First-principles data

Task: estimate the GGA-PBEsol result for Sc7InN8 (I4/mmm).
Answer: formation energy per atom -1.8 eV per atom

Q: What does r²SCAN give for Ga₅PtSc (No. 123)?
A: The CIELAB lightness L* is 82, the CIELAB a* is -2, the b* is 2 and the CIELAB chroma C* is 3.

Q: What does r²SCAN give for Ag₂LaCa (No. 123)?
A: The intraband plasma frequency is 4.48 eV, the Fermi-surface rms average of v_F is 5.63 ×10⁵ m/s, the ρλ is 14.3 ×10⁻¹⁶ Ω m², the plasma frequency along the direction where it is lowest is 3.94 eV, the maximum Drude plasma frequency is 4.72 eV and the ρ_0λ along the best axis is 13.1 ×10⁻¹⁶ Ω m².

Task: estimate the r²SCAN result for Mo2Pd6Pt (C2/m).
Answer: V/N 15 Å³ per atom

Task: estimate the HSE06 with spin–orbit coupling result for YMgInS4 (Imma).
Answer: intrinsic carrier density at 900 K 1.3e+15 cm^-3

Task: estimate the vdW-DF-cx result for Au₂ScMgSi₂ (No. 187).
Answer: wavenumber of the lowest-lying optical phonon at the Brillouin zone centre (negative if imaginary) 76.41 cm⁻¹

Task: estimate the r²SCAN result for the NiCo₂Fe₃ (110) surface (No. 99) (6.9 Å thick film).
Answer: DOS near E_F (about ±0.2 eV) 0.875 states/eV per atom, degree of spin polarisation around E_F -67.05 % and max. atomic spin moment m_s 3.085 Bohr magnetons

Task: estimate the phonons at Γ and the response to a field (r²SCAN) result for scheelite-type bismuth arsenate (temperature: 900, bands: hse06, carriers: electrons, doping: 19).
Answer: low-frequency dielectric constant used as input to AMSET 33.2 and effective polar-optical-phonon (POP) energy 47 meV

Q: What does GGA-PBEsol give for Al₄CoFe (No. 123)?
A: The D_calc is 4.92 g/cc, the energy above the convex hull of competing phases is 37 meV atom⁻¹ and the N(E_F) is 0.54 per eV per atom.

Task: estimate the HSE result for a random substitutional alloy of ZnIn₂SeTe₃ (No. 82).
Answer: bandgap calculated with spin–orbit coupling (SOC) 1.40 eV and calculated E_g bowing factor 0.85 eV

Q: What does GLLB-SC give for Al₃InAs₄ (No. 25)?
A: The calculated energy band gap is 2.3 eV.

Q: What does r²SCAN give for SnNi₂LaN (No. 63)?
A: The small-sphere absorption in water over the 400–700 nm range is 21 μm²/μm³ and the small-sphere absorption in water over the 700–1350 nm range is 6.1 μm²/μm³.